Y2CuAl3 [Cm] | r²SCAN | mass that the first step takes up as Al: 10.0 %